First-principles data

According to rigid-ion Morse (force field), ilmenite ZnSnO₃ (+3% biaxial strain parallel to (0001)) has an average volume per atom of 11.7 Å³/atom.